Calculated properties

When Hf4Se5S3 (space group Pm) is calculated with r2SCAN+D3(BJ), the unit cell volume is 294.6 Å³ and the number of formula units Z is 1.